formula  symmetry  case  method  longitudinal modulus, as AMSET was given it [GPa]
Ga4SiSb2Se  I-42m  -  strained cells' stresses (r2SCAN+rVV10)  96
Sb2Se3  C2/m  temperature: 600, bands: hse06, carriers: electrons, doping: 19  strained cells' stresses (r2SCAN+rVV10)  52
Bi2OS2  P4/nmm  temperature: 300, carriers: holes, doping: 19  strained cells' stresses (r2SCAN+rVV10)  113
3R-AgAlO2  -  temperature: 300, carriers: electrons, doping: 19  r2SCAN  259
Tl3AsS3  R3m  temperature: 600, bands: hse06, carriers: electrons, doping: 19  strained cells' stresses (r2SCAN+rVV10)  39
ordered LiHf0.5Ti0.5RhGe0.5Si0.5  R3m  temperature: 900, bands: hse06, carriers: holes, doping: 19  strained cells' stresses (r2SCAN)  261
In2GaAlSiTe4  P1  -  strained cells' stresses (r2SCAN+rVV10)  65